| Crystal | Space group | Method | Remark | Result |
|---|---|---|---|---|
| NbP$_2$ | P$\bar{1}$, No. 2 | MACE-MPA-0 (machine-learned potential) | - | unit cell volume (Z = 2) 95.17 Å³ |
| AlYLa$_2$N | P4/mmm, No. 123 | r²SCAN | - | unit cell volume (5 atoms) 124.9 Å³ |
| zinc-blende BP | F-43m | LDA | - | unit cell volume (Z = 4) 90.69 Å³; volume per atom 11.34 Å³ |
| CuRb$_4$CsO$_2$Se | P4/mmm, No. 123 | r2SCAN+rVV10 | - | unit cell volume 284.0 Å³; number of formula units Z 1; volume per atom 31.56 Å³ |
| Rh$_{15}$Ce$_2$Si$_7$ | Pm$\bar{3}$m, No. 221 | r²SCAN | - | unit cell volume (48 atoms) 691.2 Å³ |
| Al$_2$Co$_3$Si | P$\bar{3}$m1, No. 164 | r²SCAN | - | unit cell volume 65.82 Å³; number of formula units Z 1; volume per atom 10.97 Å³ |
| HgAsP | Cm | r2SCAN+rVV10 | - | unit cell volume 136.6 Å³; number of atoms in the cell 6 |
| Hf3Re3Si2C | P-62m | r²SCAN | - | unit cell volume (9 atoms) 131.3 Å³; volume per atom 14.59 Å³ |
| Zn$_9$Ag$_2$Cu | P$\bar{1}$, No. 2 | r²SCAN | - | unit cell volume (12 atoms) 178.4 Å³ |
| GaZnAu | P$\bar{6}$2m, No. 189 | r²SCAN | - | unit cell volume 150.7 Å³; number of atoms in the cell 9; volume per atom 16.74 Å³ |
| Sn$_2$LaLiO$_6$ | Fm$\bar{3}$m, No. 225 | GGA-PBE | - | unit cell volume 536.2 Å³; number of atoms in the cell 40 |
| Ti$_2$Ba$_3$S$_6$ | I4/mmm, No. 139 | PET-OMat-S (machine-learned potential) | - | unit cell volume 578.9 Å³; number of formula units Z 2 |
| AlGa$_3$Zn$_3$ | R$\bar{3}$, No. 148 | r²SCAN | - | unit cell volume (hexagonal axes) 668.2 Å³; number of atoms in the cell 42 |
| body-centered cubic W | - | LDA | - | unit cell volume (2 atoms) 30.96 Å³; volume per atom 15.48 Å³ |
| La$_2$As$_4$O$_8$BrCl | I4/mmm, No. 139 | MACE-MPA-0 (machine-learned potential) | - | unit cell volume 500.1 Å³; number of formula units Z 2 |
| Ga$_8$P$_7$Sb | Cm, No. 8 | PET-OMat-S (machine-learned potential) | - | unit cell volume 700.1 Å³; number of formula units Z 2 |
| Li2MgCdBiSb | Pmm2 | r2SCAN+D3(BJ) | - | unit cell volume (6 atoms) 149.6 Å³ |
| SnCu$_3$O | P$\bar{4}$m2, No. 115 | GGA-PBE | - | unit cell volume (Z = 1) 75.41 Å³ |
| Mo$_2$Sr$_2$O$_5$N | Pmmm, No. 47 | r2SCAN+U | - | unit cell volume (Z = 1) 127.7 Å³ |
| RbCuZrSe3 | Cmcm | r2SCAN0 | - | unit cell volume 610.6 Å³; number of formula units Z 4; volume per atom 25.44 Å³ |
| KMnBr3 | Pnma | r2SCAN+U | - | unit cell volume 581.0 Å³; number of atoms in the cell 20 |
| ZnNiMn$_2$ | P4/mmm, No. 123 | GGA-PBEsol | - | unit cell volume (4 atoms) 49.23 Å³ |
| wurtzite CdTe | - | PW91 | - | unit cell volume 144.1 Å³; number of formula units Z 2; volume per atom 36.02 Å³ |
| MgAu2TiO4 | C2/m | HSE | - | unit cell volume (16 atoms) 198.6 Å³ |
| V$_6$PN$_2$ | P312, No. 149 | LDA | - | unit cell volume (9 atoms) 101.4 Å³; volume per atom 11.27 Å³ |
| SnHg$_2$GeP$_4$ | I$\bar{4}$, No. 82 | LDA | - | unit cell volume 372.1 Å³; number of formula units Z 2; volume per atom 23.25 Å³ |
| BiCd$_3$Cl$_3$ | Pm, No. 6 | r2SCAN+D4 | doubtful: the cells may differ in a second way, such as a distortion that only some of them made, so their differences needn't come from the stated change | unit cell volume 221.1 Å³; number of atoms in the cell 7 |
| KCrMoS4 | Pm | r2SCAN+rVV10 | - | unit cell volume 151.3 Å³; number of atoms in the cell 7 |
| scheelite-type HfSiO$_4$ | - | GGA-PBE | - | unit cell volume (Z = 4) 235.9 Å³; volume per atom 9.829 Å³ |
| NbPt3 | Pmmn | PET-OMat-S (machine-learned potential) | - | unit cell volume (Z = 2) 127.6 Å³ |
| Ca3InN | Pm-3m | HSE | - | unit cell volume (Z = 1) 120.6 Å³ |
| InLaS$_2$ | R$\bar{3}$m, No. 166 | r2SCAN+rVV10 | - | unit cell volume (hexagonal axes, 12 atoms) 342.4 Å³ |